Calculated properties

[rev-vdW-DF2] tetragonal Cr2PCl (space group No. 99): volume of the conventional unit cell = 67.33 Å³, number of atoms in the cell = 4
[DFT-HSE06] trigonal Ba2BO3Cl (space group No. 164): cell volume V = 280.7 Å³, number of formula units Z = 2
[LAK] B1 lithium chloride: unit-cell volume = 130.8 Å³, number of atoms in the cell = 8
[DFT-r2SCAN] tetragonal LuRu2Si2 (space group No. 139): volume of the unit cell = 161.4 Å³, number of atoms in the cell = 10
[DFT-PBEsol] Mg2HgZn2Te5 (space group R3m): volume of the conventional unit cell (hexagonal axes) = 941.8 Å³, number of formula units Z = 3
[DFT-PBEsol] hexagonal Pt2Sn3 (space group No. 194): volume of the unit cell = 213.7 Å³, number of atoms in the cell = 10
[DFT-PBE] Ti2RuIr2Sn2 (space group R3m): conventional cell volume (hexagonal axes, 21 atoms) = 366.7 Å³
[DFT-r2SCAN] V2MoRh (space group Cmcm): unit-cell volume = 222.4 Å³, number of atoms in the cell = 16